* Sr3V2O3S4 in P63, (12-30) surface, ending in Sr (out of Sr2O) over O, S, O (out of OS), S (out of OS), VS, SrO (out of Sr2O) and S: r2SCAN work function 3.33 eV